Formula & Space group & Theory & Calculated lowest direct bandgap [eV] & Calculated band gap with SOC [eV] \\
\hline
Sr2LaF7 & P3m1 & DFT-HSE06 & 8.59 & 8.50 \\